According to r2SCAN+rVV10, CsSb2S4 (P-1, No. 2) has a cell volume V (14 atoms) of 394.0 Å³.
At the PBE level, Ti3SiO8 (Cmmm, No. 65) shows a unit cell volume of 239.6 Å³ and a number of atoms in the cell of 24.